Calculated properties

Formula & Space group & Method & Result \\
\hline
magnesium silicon arsenide (MgSiAs₂) & Pna2₁, no. 33 & vdW-DF-cx & unit cell volume 384.9 Å³; number of atoms in the cell 16; volume per atom 24.06 Å³ \\
Cr3Si-type trimolybdenum silicide & - & PET-MAD-S 1.6 (machine-learned potential) & unit cell volume 117.2 Å³; number of formula units Z 2; volume per atom 14.65 Å³ \\
ordered Hf₀.₅Zr₀.₅PtGe₀.₅Si₀.₅ & P2₁/m, no. 11 & r²SCAN+D4 & unit cell volume (12 atoms) 197.6 Å³ \\
wurtzite beryllium sulphide & P6₃mc, no. 186 & DFT (r2SCAN) & unit cell volume 58.04 Å³; number of atoms in the cell 4; volume per atom 14.51 Å³ \\
UAuGa5 & P4/mmm & DFT (r2SCAN) & unit cell volume 133.9 Å³; number of formula units Z 1 \\
zircon-type scandium orthoarsenate & - & DFT (LDA) & unit cell volume 268.1 Å³; number of formula units Z 4 \\
Cs₂H₂S & C2/c, no. 15 & DFT (LDA) & unit cell volume 481.5 Å³; number of formula units Z 4; volume per atom 24.08 Å³ \\
3R-TaS2 & R3m & optPBE-vdW & unit cell volume (hexagonal axes, Z = 3) 183.2 Å³; volume per atom 20.35 Å³ \\
ZrTaGa & Imma & DFT (LDA) & unit cell volume (Z = 4) 215.1 Å³ \\
Ca₃Ag₂Ga₉ & Pmmn, no. 59 & DFT (r2SCAN) & unit cell volume (28 atoms) 541.0 Å³ \\
GaSiTe & P6₃mc, no. 186 & r²SCAN+D4 & unit cell volume 321.4 Å³; number of atoms in the cell 12 \\
BaCaGe & P4/nmm, no. 129 & r²SCAN+rVV10 & unit cell volume (6 atoms) 201.1 Å³ \\
Rh4Pt5 & I4/mmm & DFT (PBEsol) & unit cell volume (18 atoms) 258.2 Å³; volume per atom 14.35 Å³ \\
SrZn2In2 & I4/mmm & DFT (r2SCAN) & unit cell volume 242.1 Å³; number of atoms in the cell 10 \\
Mg8PbBi6 & R-3 & r²SCAN+rVV10 & unit cell volume (hexagonal axes) 1286 Å³; number of atoms in the cell 45 \\
TiOBr & Pmmn & vdW-DF2 & unit cell volume 121.4 Å³; number of atoms in the cell 6 \\
Li₄CdO₃ & I4̄m2, no. 119 & r²SCAN+rVV10 & unit cell volume 158.4 Å³; number of formula units Z 2 \\
Fr₂KYCl₆ & Fm3̄m, no. 225 & r²SCAN+rVV10 & unit cell volume (40 atoms) 1371 Å³; volume per atom 34.27 Å³ \\
half-Heusler ZrNiGe & F-43m & DFT (PBE) & unit cell volume (12 atoms) 204.8 Å³; volume per atom 17.07 Å³ \\
TaAg₂ & P6/mmm, no. 191 & DFT (r2SCAN) & unit cell volume 51.09 Å³; number of formula units Z 1 \\
Mg2Hf5Zr3Zn2 & Imm2 & vdW-DF2 & unit cell volume (24 atoms) 537.3 Å³ \\
Na2Li2RhO4 & C2/m & SevenNet-l3i5 (machine-learned potential) & unit cell volume 206.9 Å³; number of atoms in the cell 18 \\
strontium digermanide (SrGe₂) & Cmcm, no. 63 & DFT (r2SCAN) & unit cell volume (12 atoms) 313.2 Å³; volume per atom 26.10 Å³ \\
lutecium (Lu) & P6₃/mmc, no. 194 & DFT (PBEsol) & unit cell volume (2 atoms) 55.05 Å³ \\